DFT results

Ti3Ta2N6 [C2/m]; DFT (r2SCAN); mean atomic volume 10 Å^3/atom